Q: What does HISS give for Pt6Ag2Zn intermetallic (#69)?
A: The N(E) within ~0.2 eV of EF is 0.436 states/eV per atom.

Q: What does r2SCAN+U give for the strontium chromium fluoride SrCrF4 (#140)?
A: The density is 4.07 g/cm3 and the energy relative to competing phases is -6 meV/atom.
In the lab, SrCrF4 (I-4c2) shows a density of 4.07 g/cm³ (X-ray density, X-ray diffraction).